First-principles data

Compound, Symmetry, System, Method, Result
GaAl2NP2, Imm2, at 1.5 GPa, PET-OMAD-S+D3(BJ) (machine-learned potential), volume 16.1 Å³ per atom
V4PdSi5, #123, -, DFT-HSE06, DOS within ~0.2 eV of EF 0.533 states/eV per atom